a hydrogen-like model (on r2SCAN+rVV10's band mass) predicts that Br_Te in rhombohedral Bi1 Sb3 Te6 in R3m, rhombohedral (remark: a hydrogen-like estimate) has a defect's deepest level by HSE06, from the nearer band edge of 0.00 eV and a Br's donor level below the conduction-band bottom, by HSE06 of 0.00 eV.